Calculated properties

With LDA, we obtain for orthorhombic ordered Ga0.75Al0.25Sb (No. 38) a volume of the conventional unit cell (16 atoms) of 448.8 Å³. Calculations on Ba3Nb2VO9 (P-3m1) with r2SCAN yield a volume of the conventional unit cell of 406.5 Å³ and a number of atoms in the cell of 30. With PBEsol, we obtain for Hf8Au2SiGeC4 (Imm2) a volume of the conventional unit cell (32 atoms) of 501.6 Å³. With r2SCAN, we obtain for rhombohedral In6MoO12 (No. 148) a volume of the conventional unit cell (hexagonal axes) of 697.7 Å³ and a number of atoms in the cell of 57. Calculations on tetragonal ZrPt8 (No. 139) with r2SCAN-L yield a volume of the conventional unit cell of 289.8 Å³ and a number of atoms in the cell of 18. Calculations on monoclinic CoAu2InP7 (No. 11) with PBE yield a volume of the conventional unit cell of 407.7 Å³ and a number of formula units Z of 2. With r2SCAN, we obtain for hexagonal YPt2Ga (No. 194) a volume of the conventional unit cell of 149.2 Å³ and a number of atoms in the cell of 8. Calculations on orthorhombic ZnAlCrS4 (No. 74) with PET-OMat-S (machine-learned potential) yield a volume of the conventional unit cell (Z = 4) of 507.9 Å³. With r2SCAN, we obtain for AlSi4C4N (P3m1) a volume of the conventional unit cell of 103.6 Å³ and a number of formula units Z of 1. With MACE-MPA-0 (machine-learned potential), we obtain for monoclinic Ga6P5As (No. 5) a volume of the conventional unit cell (24 atoms) of 511.5 Å³. Calculations on YGa3InN5 (Imm2) with r2SCAN yield a volume of the conventional unit cell of 223.8 Å³ and a number of atoms in the cell of 20. With r2SCAN+rVV10, we obtain for monoclinic Au2Sc2SnS4 (No. 6) a volume of the conventional unit cell (Z = 8) of 1560 Å³ and a volume per atom of 21.67 Å³. Calculations on MgNi4Zn3 (P4/mmm) with r2SCAN yield a volume of the conventional unit cell of 95.84 Å³ and a number of formula units Z of 1. With PBEsol, we obtain for orthorhombic Sb2Se3 (diantimony triselenide) (No. 71) a volume of the conventional unit cell (Z = 4) of 499.9 Å³ and a volume per atom of 24.99 Å³. With r2SCAN, we obtain for TlBiTe2 (R-3m) a volume of the conventional unit cell (hexagonal axes) of 428.1 Å³, a number of atoms in the cell of 12 and a volume per atom of 35.67 Å³. With r2SCAN+rVV10, we obtain for coronene (C24H12) a volume of the conventional unit cell of 676.8 Å³, a number of formula units Z of 2 and a volume per atom of 9.400 Å³.